Computed values

With optB88-vdW, we obtain for BaZn₂Si₂ (space group I4/mmm) a unit cell volume (10 atoms) of 212.7 Å³.
With r2SCAN+rVV10, we obtain for praseodymium scandate (space group Pnma) a unit cell volume (20 atoms) of 260.4 Å³.
With DFT (r2SCAN), we obtain for lanthanum tantalate (space group C2/c) a unit cell volume (24 atoms) of 331.7 Å³ and a volume per atom of 13.82 Å³.
Calculations on Ca₂SbBr (space group R-3m) with PET-OMAD-S (machine-learned potential) yield a unit cell volume (hexagonal axes, Z = 3) of 367.0 Å³ and a volume per atom of 30.58 Å³.
Calculations on HoInCl₆ (space group C2) with r2SCAN+rVV10 yield a unit cell volume of 444.0 Å³, a number of formula units Z of 2 and a volume per atom of 27.75 Å³.
With r2SCAN+rVV10, we obtain for TiTa₄Se₂S₆ (space group P6₃/mmc) a unit cell volume (Z = 2) of 478.4 Å³ and a volume per atom of 18.40 Å³.
With DFT-PBE, we obtain for Ca2TiSnO6 (space group P4/mmm) a unit cell volume of 125.4 Å³ and a number of atoms in the cell of 10.
With EAM (force field), we obtain for Pd₃Al₇ (space group Im-3m) a unit cell volume (Z = 4) of 719.0 Å³ and a volume per atom of 17.97 Å³.
Calculations on zinc oxysulfate (space group P2₁/m) with DFT (r2SCAN) yield a unit cell volume (Z = 2) of 345.5 Å³.
With DFT-PBEsol, we obtain for Ge₂ScSb₃Te₄Se₄ (space group Cm) a unit cell volume (28 atoms) of 782.3 Å³.
Calculations on Tl₃OBr (space group P6₃/mmc) with r2SCAN+rVV10 yield a unit cell volume of 265.1 Å³, a number of atoms in the cell of 10 and a volume per atom of 26.51 Å³.
Calculations on AlLaZnIn₂ (space group I4mm) with DFT (r2SCAN) yield a unit cell volume of 232.9 Å³, a number of atoms in the cell of 10 and a volume per atom of 23.29 Å³.
With r2SCAN+SOC, we obtain for CaPtGa₂ (space group Cmcm) a unit cell volume of 305.4 Å³ and a number of atoms in the cell of 16.
Calculations on Rb2CrF6 (space group P63mc) with r2SCAN+rVV10 yield a unit cell volume (Z = 2) of 281.0 Å³.
With DFT (r2SCAN), we obtain for KRb₂Sc₃Te₆ (space group Cm) a unit cell volume (Z = 2) of 813.9 Å³ and a volume per atom of 33.91 Å³.
With MACE-MPA-0 (machine-learned potential), we obtain for La₃Sc (space group Imm2) a unit cell volume (8 atoms) of 270.2 Å³.
Calculations on Ga₇P₃As₄ (space group R3m) with DFT-PBEsol yield a unit cell volume (hexagonal axes, 42 atoms) of 904.4 Å³ and a volume per atom of 21.53 Å³.
With DFT (r2SCAN), we obtain for LaRh₂Si₂C (space group I4/mmm) a unit cell volume of 194.9 Å³ and a number of atoms in the cell of 12.
With DFT (r2SCAN), we obtain for YVO₂(SeO₃)₂ (space group Aem2) a unit cell volume of 618.2 Å³ and a number of atoms in the cell of 48.
With DFT (r2SCAN), we obtain for tungsten(VI) oxide (space group P2₁2₁2₁) a unit cell volume of 539.8 Å³, a number of formula units Z of 8 and a volume per atom of 16.87 Å³.
With DFT (r2SCAN), we obtain for ZrMnAs (space group P4/nmm) a unit cell volume of 97.44 Å³ and a number of formula units Z of 2.
With DFT (r2SCAN), we obtain for SnGe (space group F-43m) a unit cell volume of 230.2 Å³ and a number of atoms in the cell of 8.
With PBE+U, we obtain for rock salt cadmium oxide a unit cell volume (8 atoms) of 109.2 Å³ and a volume per atom of 13.65 Å³.
With r2SCAN+rVV10, we obtain for alpha-gallium oxyhydroxide a unit cell volume of 129.8 Å³, a number of formula units Z of 4 and a volume per atom of 8.110 Å³.